Formula  Symmetry  Theory  Remark  Result
monoclinic Mg5Zn2O7  C2/m  PBE  -  unit cell volume (Z = 2) 273.2 Å³
BaCe4Y4  I4/mmm  PBEsol  -  cell volume V (18 atoms) 542.3 Å³; volume per atom 30.13 Å³
monoclinic YSc3S6  P21/m  r2SCAN+rVV10  -  unit cell volume 402.6 Å³; number of atoms in the cell 20; volume per atom 20.13 Å³
rhombohedral Ta2CoAl3  R-3m  r2SCAN  -  volume of the unit cell (hexagonal axes, Z = 3) 261.5 Å³
tetragonal La4PdAg3  P4/mmm  PBEsol  -  conventional cell volume (Z = 1) 205.8 Å³
monoclinic Al2SnO5  C2/c  r2SCAN+rVV10  -  volume of the unit cell 317.8 Å³; number of atoms in the cell 32
trigonal Ti2SiCrC4  P3m1  r2SCAN  -  unit-cell volume 191.1 Å³; number of atoms in the cell 16; volume per atom 11.94 Å³
orthorhombic Y6MgAg5  Immm  r2SCAN  -  conventional cell volume 584.2 Å³; number of atoms in the cell 24; volume per atom 24.34 Å³
orthorhombic Hf2ZrN  Cmmm  HSE12s  -  volume of the conventional unit cell (Z = 2) 141.8 Å³; volume per atom 17.73 Å³
trigonal Mg3Zn3S5Se  P3m1  PBEsol  -  unit cell volume 204.4 Å³; number of formula units Z 1; volume per atom 17.03 Å³
HfZrSi2Se2  P4mm  r2SCAN  -  unit-cell volume 111.8 Å³; number of formula units Z 1
triclinic RbSO4F  P-1  r2SCAN  -  unit-cell volume (Z = 2) 216.0 Å³
ZnTa3B8  P6/mmm  SevenNet-0 (machine-learned potential)  -  unit cell volume 111.0 Å³; number of atoms in the cell 12
tetragonal Co2B  I4/mcm  LDA  -  volume of the unit cell 97.44 Å³; number of atoms in the cell 12
La2SnSe  P4/mmm  PBEsol  -  unit cell volume (4 atoms) 123.2 Å³; volume per atom 30.81 Å³
hexagonal Sc3PtGa3Si2  P-62m  r2SCAN  -  unit cell volume 152.3 Å³; number of formula units Z 1
rhombohedral ScFeO3  R-3c  PBEsol  doubtful  cell volume (hexagonal axes, Z = 6) 279.0 Å³
hexagonal LiNbO2  P63/mmc  PBE+SOC  -  unit cell volume 77.78 Å³; number of atoms in the cell 8
scotlandite (PbSO3)  -  r2SCAN  -  cell volume V (10 atoms) 147.0 Å³; volume per atom 14.70 Å³
W3MoGeSi7  Pmm2  r2SCAN  -  unit-cell volume 163.5 Å³; number of formula units Z 1
orthorhombic CdSb  Pbca  OFR2  -  unit cell volume (16 atoms) 455.8 Å³
trigonal Tl6PuBr8  P-31m  r2SCAN+U  -  unit-cell volume (Z = 1) 541.0 Å³
rhombohedral ordered Ba0.25Ca0.75Pb2  R32  r2SCAN+rVV10+SOC  -  unit cell volume (hexagonal axes) 1307 Å³; number of atoms in the cell 36
tetragonal LuSc4RhPd3Cu  P4/nmm  r2SCAN  -  volume of the unit cell (Z = 2) 359.4 Å³